Calculated properties

Within r2SCAN, NiRh14Ir [Amm2, No. 38] is found to have a cell volume (32 atoms) of 436.2 Å³.